Computed values

Compound & Space group & Method & Result \\
\hline
Mg2Ir3Sn & Cmmm & DFT (r2SCAN) & density of states at the Fermi level with spin-orbit coupling 0.20 per eV per atom \\
FeAu$_4$ & I4/mmm & DFT (r2SCAN) & density of states at the Fermi level with spin-orbit coupling 0.42 per eV per atom \\
AgPtO$_3$ & R-3 & DFT (r2SCAN) & density of states at the Fermi level with spin-orbit coupling 0.44 per eV per atom \\
Hf$_3$Pd$_2$PtAl$_3$ & P-6 & DFT (r2SCAN) & density of states at the Fermi level with spin-orbit coupling 0.45 per eV per atom \\
Fe$_2$Ni$_3$Pt$_3$ & Pmmm & DFT (r2SCAN) & density of states at the Fermi level with spin-orbit coupling 0.55 per eV per atom; SOC-corrected cohesive energy 5.05 eV per atom \\
ordered Ta$_{1.5}$Nb$_{1.5}$W & Pmmm & DFT (r2SCAN) & density of states at the Fermi level with spin-orbit coupling 1.10 per eV per atom; SOC-corrected cohesive energy 7.13 eV per atom \\
DyPtBi & F-43m & DFT (r2SCAN) & density of states at the Fermi level with spin-orbit coupling 0.03 per eV per atom \\
Ti$_4$IrAl & C2/m & DFT (r2SCAN) & density of states at the Fermi level with spin-orbit coupling 0.65 per eV per atom; SOC-corrected cohesive energy 5.28 eV per atom \\
Zr$_2$Rh$_3$Pt$_3$ & Pmmm & DFT (r2SCAN) & density of states at the Fermi level with spin-orbit coupling 0.71 per eV per atom; SOC-corrected cohesive energy 6.26 eV per atom \\
LaPt3Si & P4mm & DFT (r2SCAN) & density of states at the Fermi level with spin-orbit coupling 0.60 per eV per atom; SOC-corrected cohesive energy 5.93 eV per atom \\
CaAu$_4$As & F-43m & DFT (r2SCAN) & density of states at the Fermi level with spin-orbit coupling 0.40 per eV per atom \\
Ti10BSb6 & P-31m & DFT (r2SCAN) & density of states at the Fermi level with spin-orbit coupling 0.67 per eV per atom \\
K$_3$ZnNp$_2$O$_9$ & P-3m1 & DFT (r2SCAN) & density of states at the Fermi level with spin-orbit coupling 0.74 per eV per atom \\
Ti$_3$Au$_2$In & P4/mmm & DFT (r2SCAN) & density of states at the Fermi level with spin-orbit coupling 0.69 per eV per atom \\
Pt5Zn3 & Cmmm & DFT (r2SCAN) & density of states at the Fermi level with spin-orbit coupling 0.53 per eV per atom; SOC-corrected cohesive energy 4.24 eV per atom \\
ordered HfAs$_{0.5}$P$_{0.5}$ & R3m & DFT (r2SCAN) & density of states at the Fermi level with spin-orbit coupling 0.11 per eV per atom \\
TiSbSe$_3$ & Pnma & r2SCAN+rVV10 & density of states at the Fermi level with spin-orbit coupling 0.12 per eV per atom \\
La$_6$RuPt$_2$ & P2$_1$/c & DFT (r2SCAN) & density of states at the Fermi level with spin-orbit coupling 0.97 per eV per atom; SOC-corrected cohesive energy 5.07 eV per atom \\
LaAcCu$_2$Ge$_2$ & P-3m1 & DFT (r2SCAN) & density of states at the Fermi level with spin-orbit coupling 0.21 per eV per atom \\
BaAt3 & P21/m & r2SCAN+rVV10 & density of states at the Fermi level with spin-orbit coupling 0.14 per eV per atom \\
AgNiTe & P4/nmm & DFT (r2SCAN) & density of states at the Fermi level with spin-orbit coupling 0.54 per eV per atom \\
Ta$_4$MnFe$_3$ & P4/mmm & DFT (r2SCAN) & density of states at the Fermi level with spin-orbit coupling 0.50 per eV per atom; SOC-corrected cohesive energy 5.97 eV per atom \\
Au9ZnIn2 & P-1 & DFT (r2SCAN) & density of states at the Fermi level with spin-orbit coupling 0.26 per eV per atom \\
Rh$_2$AuIn$_2$ & P4/mbm & DFT (r2SCAN) & density of states at the Fermi level with spin-orbit coupling 0.39 per eV per atom \\
Fe$_2$PtO$_6$ & Pnnm & r2SCAN+U & density of states at the Fermi level with spin-orbit coupling 0.31 per eV per atom \\
HfIr$_2$Si$_2$ & I4/mmm & DFT (r2SCAN) & density of states at the Fermi level with spin-orbit coupling 0.29 per eV per atom; SOC-corrected cohesive energy 6.51 eV per atom \\
Hf$_4$Ti$_2$Ga$_3$C$_3$ & C2/c & DFT (r2SCAN) & density of states at the Fermi level with spin-orbit coupling 0.31 per eV per atom \\
SrReON$_2$ & P1 & DFT (r2SCAN) & density of states at the Fermi level with spin-orbit coupling 0.17 per eV per atom \\
MgPt$_7$Ge$_2$ & I4/mmm & DFT (r2SCAN) & density of states at the Fermi level with spin-orbit coupling 0.52 per eV per atom \\
Tl2AgCuF8 & P-1 & DFT (r2SCAN) & density of states at the Fermi level with spin-orbit coupling 0.14 per eV per atom \\
ZrWMn & Imma & DFT (r2SCAN) & density of states at the Fermi level with spin-orbit coupling 0.54 per eV per atom; SOC-corrected cohesive energy 5.55 eV per atom \\
La3Ir2Si4 & C2/m & DFT (r2SCAN) & density of states at the Fermi level with spin-orbit coupling 0.36 per eV per atom; SOC-corrected cohesive energy 5.72 eV per atom \\